Within r2SCAN meta-GGA, Ba1 Ge3 O9 Sr2 (P-1) (T = 600 K) is found to have a lattice thermal conductivity of 1.0 W/(m K), an isotopically pure lattice thermal conductivity of 1.0 W/(m K), a lattice thermal conductivity in 100 nm grains of 0.95 W/(m K), a lattice thermal diffusivity of 0.42 mm²/s, an isochoric heat capacity of 2.47 MJ/(m³ K) and a heat capacity weighted anharmonic linewidth percent of frequency of 6.0.

In2GeTe (I-42d) was studied in r²SCAN+rVV10, where its energy above hull equals 6 meV/atom, its cohesive energy equals 3.18 eV/atom, its density equals 5.54 g/cm³ and its formation energy with spin-orbit coupling equals -0.212 eV/atom.

La2 Ni1 Sn6 (Amm2) was studied in PBEsol+DMFT at 600 K with a fixed double counting, where its magnetic ions' share of the states at the poorer edge of the gap by DMFT, taken as 0 if there is no gap or a wide band sets it equals 0.00 %.

Within r2SCAN meta-GGA, a substitutional Bi impurity (As or P site) at the In0.5Ga0.5P/GaAs(001) interface (1.56×10¹⁴ atoms/cm²) is found to have an energy relative to the main interface site (in place of As, in the interior of GaAs) of 0.00 eV, an energy relative to the main interface site (in place of As, in the seventh atomic layer of GaAs) of 0.00 eV, an energy relative to the main interface site (in place of As, in the third atomic layer of GaAs) of 0.00 eV, an energy relative to the main interface site (in place of As, in the first atomic layer of GaAs) of 0.06 eV, an energy relative to the main interface site (in place of P, in the second atomic layer of In0.5Ga0.5P) of 0.11 eV and an energy relative to the main interface site (in place of P, in the interior of In0.5Ga0.5P) of 0.14 eV.

The (010) surface of Hf2ZrTiN2 (Amm2) (11.2 Å film) was studied in MACE-MPA-0 (machine-learned potential), where its surface energy equals 2.0 J/m².

Within r²SCAN+rVV10, CuGaSe2 (110) [I-42d]/BaTiO3 (010) [Amm2] is found to have a work of separation of 1.04 J/m², a shortest distance across of 1.89 Å and an interface dipole of 1.58 eV.

Within r²SCAN+rVV10, bilayer NbMoS4 (remark: this method failed a lab check: work of separation) is found to have a work of separation of 0.382 J/m².

A missing arsenic atom (v_{As}) in Al1 As8 In7 (F-43m) (16e site, x = 0.88, y = 0.88, z = 0.88, in the growth limit that most favours the defect) was studied in r²SCAN+rVV10 with HSE06 band edges (remark: further charges may be stable), where its formation energy with Fermi level at valence band top (charge +3) equals 1.61 eV, its formation energy with Fermi level at valence band top (charge +2) equals 1.76 eV, its formation energy with Fermi level at valence band top (charge +1) equals 1.25 eV and its formation energy with Fermi level at valence band top (charge 0) equals 1.95 eV.

Al1 Fe1 Mn2 O6 (P1) was studied in r²SCAN+U, where its electrons per atom (filled shells, O 2p) equals 5.1 and its band centre from the valence band top (filled shells, O 2p) equals -4.23 eV.

A nanosheet of Hf2 Nb1 S8 Zr1 (Pm) (thickness of 2 layers) was studied in rVV10, where its cleavage energy equals 0.4 J/m².

Within OFR2, Au6 Ca1 Li2 Mg3 (Cmmm) is found to have an energy of formation of -0.5 eV per atom.

Ba2 I1 Sb1 (R-3m) was studied in r²SCAN+rVV10, where its bulk over shear modulus equals 1.74, its longitudinal sound speed equals 2.95 km/s, its transverse sound speed equals 1.68 km/s, its mean sound speed equals 1.87 km/s, its Debye temperature equals 156 K and its minimum lattice thermal conductivity equals 0.28 W/(m K).

Within r2SCAN meta-GGA, FeCoIr2 (P4/mmm) is found to have an interband ε2 (3 eV) of 17 and an interband ε2 (5 eV) of 7.9.

Within DFT (PBEsol), a thin film exposing the (010) face of O4 Si1 Ti1 (~9 Å thick, indexed on the ordered crystal's axes, outermost O replaced by S) is found to have a mean distance to the nearest neighbour of 1.826 Å, a height between the outermost atoms of 9.768 Å and a distance from a replaced site to the nearest atom of the rest of the film of 2.134 Å.

Within r2SCAN meta-GGA, Ti3Nb2C4 (C2/m) is found to have a plasma frequency of 3.06 eV, a rms Fermi velocity of 3.71 ×10⁵ m/s, a resistivity times mean free path of 20.5 ×10⁻¹⁶ Ω m², a lowest plasma frequency of 2.52 eV, a highest plasma frequency of 3.58 eV and a resistivity times mean free path along best axis of 15.4 ×10⁻¹⁶ Ω m².

Al2 Hf1 O5 (Cmcm) was studied in r²SCAN shifted to the HSE06 gap, where its refractive index at 589 nm (along a) equals 1.81, its refractive index at 589 nm (along b) equals 1.81 and its refractive index at 589 nm (along c) equals 1.84.

C24H16N2 (P-1) was studied in r²SCAN+rVV10 shifted to the HSE06 gap, where its refractive index at 589 nm (at 38° from b) equals 1.60, its refractive index at 589 nm (at 14° from a) equals 2.08 and its refractive index at 589 nm (at 21° from c) equals 3.95.

amorphous In60Sn40 oxide was studied in r²SCAN+rVV10 (remark: a learned potential made the glass), where its density equals 6.80 g/cm³.

Bi2 Mn1 O6 Pd1 (R3) was studied in r²SCAN+U, where its energy of formation equals -1.3 eV per atom.

Al3 Ni2 Pt1 (P4/mmm) was studied in HSE06 hybrid DFT, where its density of states within about 0.2 eV of the Fermi level equals 0.296 states/eV per atom.

Within r2SCAN meta-GGA, Br1 Ho1 O4 W1 (P-1) is found to have an elastic constant (C24) of 4.0 GPa, an elastic constant (C25) of -1.3 GPa, an elastic constant (C26) of 2.6 GPa, an elastic constant (C34) of 4.0 GPa, an elastic constant (C35) of 3.9 GPa and an elastic constant (C36) of 0.6 GPa.

C2 O1 Ti6 (P4_2/mnm) was studied in r2SCAN meta-GGA, where its interband ε2 (3 eV) equals 14 and its interband ε2 (5 eV) equals 8.2.

A missing oxygen atom (v_{O}) in Hf3 O8 Si1 (I-42m) (Wyckoff position 8i (0.2, 0.2, 0.42)) was studied in r²SCAN with HSE06 band edges, where its zero phonon line (hole capture at charge -1) equals 5.53 eV, its relaxation energy (hole capture at charge -1) equals 0.82 eV, its mean phonon energy (hole capture at charge -1) equals 65 meV, its lower bound on the Huang Rhys factor (hole capture at charge -1) equals 12.7, its classical barrier to nonradiative capture (hole capture at charge -1) equals 6.75 eV and its emission peak if radiative (hole capture at charge -1) equals 4.71 eV.

the CuZn/6H-SiC (0001) metal-semiconductor junction was studied in r²SCAN with HSE06 band edges (remark: this method failed its lab check), where its electron barrier equals 1.22 eV and its hole barrier equals 1.69 eV.